First-principles data

With r2SCAN, we obtain for 2-manganese tetraphosphide (-1% isotropic strain within the (010) plane) a lowest q = 0 optical phonon frequency ν_opt (minus sign if imaginary) of 172.8 1/cm. Calculations on CaMgS2 (P4/mmm) with PET-MAD-S 1.6 (machine-learned potential) yield a lowest q = 0 optical phonon frequency ν_opt (minus sign if imaginary) of 115.0 1/cm. Calculations on FeIrSi2Y (I-4m2) with PBEsol yield a lowest q = 0 optical phonon frequency ν_opt (minus sign if imaginary) of 146.4 1/cm. With SOGGA, we obtain for Br2CdCl2Cs2 (I4/mmm) a lowest q = 0 optical phonon frequency ν_opt (minus sign if imaginary) of 38.30 1/cm, a one-third of the trace of the high-frequency dielectric tensor of 3.217, a zero-frequency electronic refractive index (directional average) of 1.794 and an optical birefringence (extraordinary minus ordinary) of -0.006. With PBEsol, we obtain for AgMoZr2 (P4/mmm) a lowest q = 0 optical phonon frequency ν_opt (minus sign if imaginary) of 99.16 1/cm, a phonon-limited in-plane resistivity ρ_ab at 300 K of 30.05 micro-ohm cm, a c-axis ρ_e-ph at 300 K of 21.95 micro-ohm cm, a λ of 0.560 and a 300 K electron mean free path of 4.481 nm. With PBEsol, we obtain for ordered NaIn0.5Al0.5Se0.5S1.5 (P1) a lowest q = 0 optical phonon frequency ν_opt (minus sign if imaginary) of 68.60 1/cm, a one-third of the trace of the high-frequency dielectric tensor of 4.642 and a zero-frequency electronic refractive index (directional average) of 2.155. With EAM (force field), we obtain for Au3Cu5 (Cmmm) (-1.2% isotropic strain within the (001) plane) a lowest q = 0 optical phonon frequency ν_opt (minus sign if imaginary) of 60.19 1/cm. With r2SCAN, we obtain for Ba3O4Pt (I4/mmm) a lowest q = 0 optical phonon frequency ν_opt (minus sign if imaginary) of 22.55 1/cm, a one-third of the trace of the high-frequency dielectric tensor of 5.021, a zero-frequency electronic refractive index (directional average) of 2.241 and an optical birefringence (extraordinary minus ordinary) of -0.208.